First-principles data

| Crystal | Space group | Theory | Minimum vertical QP gap in eigenvalue-only self-consistent GW with fixed W (evGW0) [eV] | lab value |
|---|---|---|---|---|
| tetragonal ZnGa2SnP4 | I-4 | evGW0 from r2SCAN | 2.07 | - |
| orthorhombic Mg2GeSiN4 | Pmn2_1 | evGW0 from r2SCAN | 4.77 | - |
| GaN | - | evGW0 from r2SCAN | 3.65 | band gap 3.39 eV (bulk) |